Computed values

We ran r²SCANh on Ag₄In₄PoO₄(SeO₄)₇ in #8 and found that its volume of the conventional unit cell (Z = 2) is 1420 Å³ and its volume per atom is 14.79 Å³.
When NaCo4Si2 in P4/nmm is calculated with DFT (r2SCAN), the volume of the conventional unit cell (14 atoms) is 189.8 Å³.
We ran PET-OMat-S (machine-learned potential) on Be₃PBi in #25 and found that its volume of the conventional unit cell is 82.82 Å³ and its number of atoms in the cell is 5.
We ran SevenNet-0+D3(BJ) (machine-learned potential) on LiBiO₃ in #167 and found that its volume of the conventional unit cell (hexagonal axes) is 370.0 Å³ and its number of atoms in the cell is 30.
When Bi2Te3-type In2Te3 in R-3m is calculated with DFT (PBEsol), the volume of the conventional unit cell (hexagonal axes, 15 atoms) is 455.1 Å³ and the volume per atom is 30.34 Å³.
When WTiRuNi in #47 is calculated with SCAN, the volume of the conventional unit cell is 54.27 Å³ and the number of formula units Z is 1.
We ran DFT (r2SCAN) on KRbSe in #216 and found that its volume of the conventional unit cell is 489.8 Å³ and its number of atoms in the cell is 12.
We ran rev-vdW-DF2 on Pb₅Se₂I₆ in #12 and found that its volume of the conventional unit cell is 967.8 Å³, its number of formula units Z is 2 and its volume per atom is 37.22 Å³.
We ran PET-OMat-S (machine-learned potential) on NiAl₄ in #87 and found that its volume of the conventional unit cell is 145.7 Å³ and its number of atoms in the cell is 10.
When CsTi₂Cl₇ in #13 is calculated with r²SCAN+U+rVV10, the volume of the conventional unit cell (Z = 2) is 517.4 Å³ and the volume per atom is 25.87 Å³.
When TiWCr₂C₂ in #99 is calculated with DFT (PBEsol), the volume of the conventional unit cell (6 atoms) is 63.93 Å³.
When CdSbS₂Br in #12 is calculated with DFT (r2SCAN), the volume of the conventional unit cell (20 atoms) is 505.2 Å³.
When MgPd2Ag in Fm-3m is calculated with DFT (PBEsol), the volume of the conventional unit cell (Z = 4) is 248.3 Å³.
When ScAl₅As₅Se in #1 is calculated with DFT (PBEsol), the volume of the conventional unit cell is 223.1 Å³ and the number of atoms in the cell is 12.
When Cu₅ZnSe in #123 is calculated with SevenNet-l3i5 (machine-learned potential), the volume of the conventional unit cell (7 atoms) is 96.99 Å³.
We ran DFT (r2SCAN) on LaZr₃N₄ in #65 and found that its volume of the conventional unit cell is 214.4 Å³ and its number of atoms in the cell is 16.
We ran PET-OMAD-S (machine-learned potential) on Sn2Ge5S7 in C2/m and found that its volume of the conventional unit cell is 572.8 Å³ and its number of atoms in the cell is 28.
We ran DFT (PBEsol) on Bi₂InO₄F in #12 and found that its volume of the conventional unit cell (Z = 2) is 222.3 Å³ and its volume per atom is 13.89 Å³.
When La2Si in I4/mmm is calculated with DFT (r2SCAN), the volume of the conventional unit cell is 169.0 Å³ and the number of atoms in the cell is 6.
We ran rev-vdW-DF2 on MnIrSn in F-43m and found that its volume of the conventional unit cell (Z = 4) is 228.0 Å³.
When Ra₂CaPtO₆ in #225 is calculated with DFT (r2SCAN), the volume of the conventional unit cell is 607.6 Å³, the number of atoms in the cell is 40 and the volume per atom is 15.19 Å³.
When LaRhAl₅ in #123 is calculated with vdW-DF, the volume of the conventional unit cell is 143.3 Å³ and the number of formula units Z is 1.
We ran DFT (PBE) on La3Mn4Pb4 in I-42m and found that its volume of the conventional unit cell (Z = 2) is 552.6 Å³.
We ran PET-OMAD-S (machine-learned potential) on VMoGe4 in Cmmm and found that its volume of the conventional unit cell (12 atoms) is 174.7 Å³ and its volume per atom is 14.56 Å³.
We ran DFT (PBEsol) on Ca₂AgAl₇ in #99 and found that its volume of the conventional unit cell is 202.8 Å³, its number of atoms in the cell is 10 and its volume per atom is 20.28 Å³.
We ran DFT (PBE) on NbWV2O8 in Pmmm and found that its volume of the conventional unit cell is 132.9 Å³, its number of formula units Z is 1 and its volume per atom is 11.07 Å³.
We ran DFT (r2SCAN) on ZnTi₆N₄ in #63 and found that its volume of the conventional unit cell (Z = 4) is 494.6 Å³ and its volume per atom is 11.24 Å³.
When SnTl2GeP4 in Fmm2 is calculated with DFT (PBEsol), the volume of the conventional unit cell (32 atoms) is 783.6 Å³.
When Ga₂SnI₆ in #146 is calculated with r²SCAN+D3(BJ), the volume of the conventional unit cell (hexagonal axes) is 1093 Å³ and the number of formula units Z is 3.
When HoScO₃ in #62 is calculated with r²SCAN+rVV10, the volume of the conventional unit cell (Z = 4) is 240.0 Å³ and the volume per atom is 12.00 Å³.
We ran DFT (r2SCAN) on Si₄C in #166 and found that its volume of the conventional unit cell (hexagonal axes) is 478.9 Å³ and its number of atoms in the cell is 30.
When TiZrTa₂Si₂ in #107 is calculated with TM, the volume of the conventional unit cell is 206.0 Å³ and the number of formula units Z is 2.